Simulation summary

r2SCAN+rVV10 predicts that Sn2SbTe [R3m] has a formation energy per atom of -0.07 eV atom⁻¹.

DFT (r2SCAN) predicts that Al4PdIr2La [R-3m] has a lanthanum 5d occupation number per atom of 2.2, a barycentre of the filled part of the La 5d band referenced to the Fermi energy of -1.88 eV, a lanthanum 4f occupation number per atom of 0.1, a barycentre of the filled part of the La 4f band referenced to the Fermi energy of -1.45 eV, an iridium 5d occupation number per atom of 8.2 and a barycentre of the filled part of the Ir 5d band referenced to the Fermi energy of -3.17 eV.